Simulation summary

La2SeS2 (Cmc21, #36); r²SCAN+rVV10 shifted to the HSE06 gap; a-axis refractive index at 589 nm: 2.88; RI at 589 nm (along b): 3.12; refractive index n in the crystallographic c direction at λ = 589 nm: 2.97
BGGSe (P1, #1); r²SCAN+rVV10 shifted to the HSE06 gap; n (λ = 589 nm, E at 37° to b): 2.74; 589 nm refractive index along an indicatrix axis inclined at 27° to a: 2.75; refractive index (589 nm, 56° from c): 2.87
AgCuTiSe3 (P21/m); r²SCAN shifted to the HSE06 gap; RI at 589 nm (along b): 3.69; 589 nm refractive index along an indicatrix axis inclined at 33° to a: 3.63; refractive index (589 nm, 49° from c): 4.56
Nb2Ni3Se8 (Pbam, #55); r²SCAN shifted to the HSE06 gap; a-axis refractive index at 589 nm: 3.40; RI at 589 nm (along b): 3.55; refractive index n in the crystallographic c direction at λ = 589 nm: 4.13
Ca3SiO4Cl2 (P21/c, #14); r²SCAN shifted to the HSE06 gap; refractive index (589 nm, 8° from c): 1.74; RI at 589 nm (along b): 1.74; refractive index n for 589 nm light polarised nearly normal to the b–c plane: 1.75
C20H24N2 (P-1, #2); r²SCAN+rVV10 shifted to the HSE06 gap; 589 nm refractive index along an indicatrix axis inclined at 15° to a: 1.59; refractive index (589 nm, 21° from c): 1.80; n (λ = 589 nm, E at 51° to b): 1.94
C22H30N2O12 (P-1, #2); r²SCAN+rVV10 shifted to the HSE06 gap; 589 nm refractive index along an indicatrix axis inclined at 33° to a: 1.51; refractive index (589 nm, 32° from c): 1.84; n (λ = 589 nm, E at 20° to b): 1.88
C12H16O6 (P-1); r²SCAN+rVV10 shifted to the HSE06 gap; refractive index (589 nm, 44° from c): 1.54; refractive index (589 nm, 51° from c): 1.56; 589 nm refractive index along an indicatrix axis inclined at 35° to a: 1.66
GeS (P4/m); r²SCAN+rVV10 shifted to the HSE06 gap; real part of the refractive index at 589 nm with the electric field perpendicular to c: 3.36; refractive index n in the crystallographic c direction at λ = 589 nm: 3.05; vs lab value: GeS (Pnma): refractive index 3.48 (at 589 nm), refractive index 3.267 (at 589 nm)
InAlIrO6 (P-31c, #163); r²SCAN shifted to the HSE06 gap; real part of the refractive index at 589 nm with the electric field perpendicular to c: 3.98; refractive index n in the crystallographic c direction at λ = 589 nm: 3.68
NaSm2IrO6 (P21/c); r²SCAN shifted to the HSE06 gap; 589 nm refractive index along an indicatrix axis inclined at 58° to a: 0.95; RI at 589 nm (along b): 1.82; refractive index (589 nm, 25° from c): 2.72
Rb2NpI2Br4 (C2/m, #12); r²SCAN+rVV10 shifted to the HSE06 gap; RI at 589 nm (along b): 1.89; refractive index (589 nm, 6° from c): 1.90; refractive index n for 589 nm light polarised nearly normal to the b–c plane: 1.98
TlIrIO6 (P312, #149); r²SCAN shifted to the HSE06 gap; real part of the refractive index at 589 nm with the electric field perpendicular to c: 2.25; refractive index n in the crystallographic c direction at λ = 589 nm: 2.15
TlIn2GaCl6 (R3, #146); r²SCAN+rVV10 shifted to the HSE06 gap; real part of the refractive index at 589 nm with the electric field perpendicular to c: 2.16; refractive index n in the crystallographic c direction at λ = 589 nm: 2.12
Ra2(NO3)(OH)3 (P-62m, #189); r²SCAN shifted to the HSE06 gap; real part of the refractive index at 589 nm with the electric field perpendicular to c: 1.71; refractive index n in the crystallographic c direction at λ = 589 nm: 1.61
CsMgPuF6 (Imma, #74); r²SCAN shifted to the HSE06 gap; a-axis refractive index at 589 nm: 1.51; RI at 589 nm (along b): 1.51; refractive index n in the crystallographic c direction at λ = 589 nm: 1.49
PbFe(SeO4)2 (C2/m, #12); r²SCAN+U shifted to the HSE06 gap; refractive index along a* (λ = 589 nm): 1.91; RI at 589 nm (along b): 1.94; refractive index n in the crystallographic c direction at λ = 589 nm: 1.97
NaSc3(H2PO3)6(HPO3)2 (P-1, #2); r²SCAN shifted to the HSE06 gap; 589 nm refractive index along an indicatrix axis inclined at 7° to a: 1.57; index of refraction at 589 nm almost perpendicular to the ab-plane: 1.60; n (λ = 589 nm, E at 9° to b): 1.62
LaPu2N4 (Cmc21, #36); r²SCAN shifted to the HSE06 gap; a-axis refractive index at 589 nm: 3.51; RI at 589 nm (along b): 2.95; refractive index n in the crystallographic c direction at λ = 589 nm: 3.66
Cs3CeY2Se6 (C2/m, #12); r²SCAN+rVV10 shifted to the HSE06 gap; refractive index at 589 nm normal to the ab plane: 2.09; RI at 589 nm (along b): 2.15; a-axis refractive index at 589 nm: 2.15
Rb3Bi3ZrS8 (R-3m, #166); r²SCAN+rVV10 shifted to the HSE06 gap; real part of the refractive index at 589 nm with the electric field perpendicular to c: 3.13; refractive index n in the crystallographic c direction at λ = 589 nm: 2.54
Al2AmSe4 (Cccm); r²SCAN+rVV10 shifted to the HSE06 gap; a-axis refractive index at 589 nm: 2.59; RI at 589 nm (along b): 2.55; refractive index n in the crystallographic c direction at λ = 589 nm: 2.53
chalcopyrite magnesium germanium arsenide; r²SCAN shifted to the HSE06 gap; real part of the refractive index at 589 nm with the electric field perpendicular to c: 3.84; refractive index n in the crystallographic c direction at λ = 589 nm: 4.02
KMgVBr6 (C2/c); r²SCAN+U+rVV10 shifted to the HSE06 gap; refractive index (589 nm, 15° from c): 1.85; RI at 589 nm (along b): 1.90; 589 nm refractive index along an indicatrix axis inclined at 16° to a: 1.90